Formula & Symmetry & System & Functional & Charge-state transition level (+/2+) referenced to the VBM [eV] & Charge-state transition level (+/2+) under the CBM [eV] & Charge-state transition level (0/+) referenced to the VBM [eV] & Charge-state transition level (0/+) under the CBM [eV] \\
\hline
orthorhombic W$_{2}$O$_{3}$(PO$_{4}$)$_{2}$ & Pnma, no. 62 & point defect C$_{\mathrm{O}}$, Wyckoff site 4c, atomic coordinates 0.33, 0.25, 0.52 & hybrid DFT (HSE06) & 2.56 & 1.39 & 2.98 & 0.98 \\